According to r2SCAN+rVV10, Li2CeCl6 (P-31m) has a unit cell volume (Z = 1) of 215.1 Å³ and a volume per atom of 23.90 Å³.

According to PET-MAD-S 1.6 (machine-learned potential), Fe₂SiP (Pmc2₁, No. 26) has a unit cell volume of 88.10 Å³ and a number of formula units Z of 2.

According to r2SCAN+U, Cs2KNiF6 (I4/mmm) has a unit cell volume (20 atoms) of 355.6 Å³.

At the r2SCAN+D4 level, N₃S₄Cl (Cmcm, No. 63) shows a unit cell volume (32 atoms) of 633.3 Å³ and a volume per atom of 19.79 Å³.